Calculated properties

With r2SCAN, we obtain for C15 NbCo$_2$ a Curie temperature of 728 K, a mean field temperature of 949 K, a Curie Weiss temperature of 949 K and a magnon bandwidth of 436 meV.